Calculated properties

| Compound | Space group | Method | Result | experimental value |
|---|---|---|---|---|
| LaAg2Al3 | P6/mmm | PBEsol | min. optical phonon freq. at Γ (imag. as negative) 94.61 cm^-1; mean coefficient of linear thermal expansion at T = 300 K 13.86 ppm/K; linear thermal expansivity normal to the c-axis at 300 K 15.11 ppm/K; linear thermal expansion coefficient parallel to the c axis at 300 K 11.35 ppm/K; average Grüneisen parameter at 300 K 1.900; Cp(300 K) 144.60 J/(mol K) | - |
| α-bismuth niobate (BiNbO4) | - | r2SCAN | Cv (T = 50 K) 24.6 J/(mol K); Cv (T = 100 K) 55.8 J/(mol K); Cv (T = 200 K) 96.6 J/(mol K); Cv (T = 298 K) 117.6 J/(mol K); Cv (T = 600 K) 139.8 J/(mol K); Cv (T = 1000 K) 145.8 J/(mol K) | BiNbO4 (phase not stated): heat capacity = 121.3 J/(mol K) (298.15 K) |
| Ti6O | P-31c | PBEsol+DMFT | linear specific heat coefficient γ 11.977 mJ/(mol K²) | - |
| Ti2PdIn | P4/mmm | r2SCAN | energy above the hull (EAH) 25 meV/atom; cohesive energy Ec 4.37 eV atom⁻¹; DOS at the Fermi level 0.49 per eV per atom; unenhanced Sommerfeld coefficient γ 4.60 mJ/(mol K²); volumetric mass density 7.58 g/cm3 | - |